DFT results

| Compound | Symmetry | Method | Result |
|---|---|---|---|
| CaRu4B4 | P42/nmc | r²SCAN | electric field gradient Vzz at Ca -0.87 ×10²¹ V/m²; quadrupole asymmetry parameter for calcium 0.00; magnitude of CQ(Ca) 0.862 MHz; highest nuclear quadrupole resonance frequency of calcium 0.185 MHz; electric field gradient Vzz at Ru -9.75 ×10²¹ V/m²; quadrupole asymmetry parameter for ruthenium 0.01 |
| Mo3W4V | Immm, orthorhombic | r²SCAN | electric field gradient Vzz at V -0.64 ×10²¹ V/m²; quadrupole asymmetry parameter for vanadium 0.90; magnitude of CQ(V) 0.809 MHz; highest nuclear quadrupole resonance frequency of vanadium 0.158 MHz |
| IrRhSr2N2 | Pmmm, orthorhombic | r²SCAN | electric field gradient Vzz at Sr -4.27 ×10²¹ V/m²; quadrupole asymmetry parameter for strontium 0.17; magnitude of CQ(Sr) 31.5 MHz; highest nuclear quadrupole resonance frequency of strontium 5.24 MHz; electric field gradient Vzz at Rh -16.0 ×10²¹ V/m²; quadrupole asymmetry parameter for rhodium 0.13 |
| V4Mo3Fe | P4/mmm | r²SCAN | electric field gradient Vzz at Fe -2.99 ×10²¹ V/m²; quadrupole asymmetry parameter for iron 0.00 |
| C9H13NO4 | P2_1, monoclinic | r2SCAN+rVV10 | electric field gradient Vzz at N 10.2 ×10²¹ V/m²; quadrupole asymmetry parameter for nitrogen 0.83; magnitude of CQ(N) 5.03 MHz; highest nuclear quadrupole resonance frequency of nitrogen 4.82 MHz |
| K2Na3SiP3 | Pnma | r2SCAN+rVV10 | electric field gradient Vzz at Si 6.53 ×10²¹ V/m²; quadrupole asymmetry parameter for silicon 0.10 |
| Ni2MgGe | Cmcm, orthorhombic | r²SCAN | electric field gradient Vzz at Mg 0.93 ×10²¹ V/m²; quadrupole asymmetry parameter for magnesium 0.35; magnitude of CQ(Mg) 4.45 MHz; highest nuclear quadrupole resonance frequency of magnesium 1.30 MHz; electric field gradient Vzz at Ni -1.33 ×10²¹ V/m²; quadrupole asymmetry parameter for nickel 0.45 |
| FeLi4AsO6 | C2, monoclinic | r2SCAN+U | electric field gradient Vzz at Fe 2.77 ×10²¹ V/m²; quadrupole asymmetry parameter for iron 0.22; electric field gradient Vzz at As -1.02 ×10²¹ V/m²; quadrupole asymmetry parameter for arsenic 0.00; magnitude of CQ(As) 7.68 MHz; highest nuclear quadrupole resonance frequency of arsenic 3.84 MHz |
| Al9Mn3Ca | C2/m, monoclinic | r²SCAN | electric field gradient Vzz at Ca 1.16 ×10²¹ V/m²; quadrupole asymmetry parameter for calcium 0.43; magnitude of CQ(Ca) 1.15 MHz; highest nuclear quadrupole resonance frequency of calcium 0.241 MHz |
| AlScCu2O4 | P-3m1, trigonal | r²SCAN | electric field gradient Vzz at Cu -8.08 ×10²¹ V/m²; quadrupole asymmetry parameter for copper 0.00; magnitude of CQ(Cu) 43.0 MHz; highest nuclear quadrupole resonance frequency of copper 21.5 MHz; electric field gradient Vzz at Sc 1.34 ×10²¹ V/m²; quadrupole asymmetry parameter for scandium 0.00 |
| TaCaSbO6 | P-31c, trigonal | r²SCAN | electric field gradient Vzz at Ca -0.08 ×10²¹ V/m²; quadrupole asymmetry parameter for calcium 0.00; magnitude of CQ(Ca) 0.079 MHz; highest nuclear quadrupole resonance frequency of calcium 0.017 MHz; electric field gradient Vzz at Ta 15.3 ×10²¹ V/m²; quadrupole asymmetry parameter for tantalum 0.00 |
| Y8CAs3S3 | R-3m, rhombohedral | r²SCAN | electric field gradient Vzz at C -0.21 ×10²¹ V/m²; quadrupole asymmetry parameter for carbon 0.00; electric field gradient Vzz at As -2.29 ×10²¹ V/m²; quadrupole asymmetry parameter for arsenic 0.24; magnitude of CQ(As) 17.2 MHz; highest nuclear quadrupole resonance frequency of arsenic 8.69 MHz |
| CoZr2B6 | Pbam, orthorhombic | r²SCAN | electric field gradient Vzz at Co 2.76 ×10²¹ V/m²; quadrupole asymmetry parameter for cobalt 0.30; magnitude of CQ(Co) 28.0 MHz; highest nuclear quadrupole resonance frequency of cobalt 5.95 MHz |
| EuYCuSeS2 | Cmcm | r²SCAN | electric field gradient Vzz at Eu -6.80 ×10²¹ V/m²; quadrupole asymmetry parameter for europium 0.69; magnitude of CQ(Eu) 149 MHz; highest nuclear quadrupole resonance frequency of europium 41.4 MHz; electric field gradient Vzz at Y 2.71 ×10²¹ V/m²; quadrupole asymmetry parameter for yttrium 0.57 |
| TlPuGeS4 | P-1 | r2SCAN+rVV10 | electric field gradient Vzz at Tl 5.11 ×10²¹ V/m²; quadrupole asymmetry parameter for thallium 0.80; electric field gradient Vzz at Ge -3.36 ×10²¹ V/m²; quadrupole asymmetry parameter for germanium 0.60; magnitude of CQ(Ge) 15.9 MHz; highest nuclear quadrupole resonance frequency of germanium 2.58 MHz |
| In6PdGe2 | P-62m, hexagonal | r²SCAN | electric field gradient Vzz at Pd 2.68 ×10²¹ V/m²; quadrupole asymmetry parameter for palladium 0.00; magnitude of CQ(Pd) 42.8 MHz; highest nuclear quadrupole resonance frequency of palladium 12.9 MHz; electric field gradient Vzz at Ge 2.00 ×10²¹ V/m²; quadrupole asymmetry parameter for germanium 0.00 |
| La4PN2 | Cmcm | r²SCAN | electric field gradient Vzz at P -1.89 ×10²¹ V/m²; electric field gradient Vzz at N -1.51 ×10²¹ V/m²; magnitude of CQ(N) 0.747 MHz; highest nuclear quadrupole resonance frequency of nitrogen 0.570 MHz |
| Nb2ZnSe4 | C2/m, monoclinic | r²SCAN | electric field gradient Vzz at Zn -2.23 ×10²¹ V/m²; quadrupole asymmetry parameter for zinc 0.65; magnitude of CQ(Zn) 6.57 MHz; highest nuclear quadrupole resonance frequency of zinc 1.84 MHz; electric field gradient Vzz at Nb -2.20 ×10²¹ V/m²; quadrupole asymmetry parameter for niobium 0.26 |
| Sn3GaBa3 | C2/m, monoclinic | r²SCAN | electric field gradient Vzz at Ga -1.65 ×10²¹ V/m²; quadrupole asymmetry parameter for gallium 0.01; magnitude of CQ(Ga) 6.81 MHz; highest nuclear quadrupole resonance frequency of gallium 3.40 MHz |
| GaInTeO6 | P-31c, trigonal | r²SCAN | electric field gradient Vzz at In -1.04 ×10²¹ V/m²; quadrupole asymmetry parameter for indium 0.00; magnitude of CQ(In) 19.3 MHz; highest nuclear quadrupole resonance frequency of indium 3.22 MHz; electric field gradient Vzz at Ga 2.20 ×10²¹ V/m²; quadrupole asymmetry parameter for gallium 0.00 |
| Ti2Ni2Cu2InAl | P-4m2 | r²SCAN | electric field gradient Vzz at Al 0.31 ×10²¹ V/m²; quadrupole asymmetry parameter for aluminum 0.00; magnitude of CQ(Al) 1.11 MHz; highest nuclear quadrupole resonance frequency of aluminum 0.334 MHz |
| PtTeS | P3m1, trigonal | r2SCAN+rVV10 | electric field gradient Vzz at Te -10.6 ×10²¹ V/m²; quadrupole asymmetry parameter for tellurium 0.00; electric field gradient Vzz at S -2.33 ×10²¹ V/m²; quadrupole asymmetry parameter for sulfur 0.00; magnitude of CQ(S) 3.91 MHz; highest nuclear quadrupole resonance frequency of sulfur 1.95 MHz |
| Mg2Al2Po5 | P-3m1 | r2SCAN+rVV10 | electric field gradient Vzz at Mg 0.081 ×10²¹ V/m²; quadrupole asymmetry parameter for magnesium 0.00; magnitude of CQ(Mg) 0.390 MHz; highest nuclear quadrupole resonance frequency of magnesium 0.117 MHz; electric field gradient Vzz at Al -1.82 ×10²¹ V/m²; quadrupole asymmetry parameter for aluminum 0.00 |
| Al11NiTi4 | P4mm, tetragonal | r²SCAN | electric field gradient Vzz at Ni 4.80 ×10²¹ V/m²; quadrupole asymmetry parameter for nickel 0.00; magnitude of CQ(Ni) 18.8 MHz; highest nuclear quadrupole resonance frequency of nickel 9.39 MHz |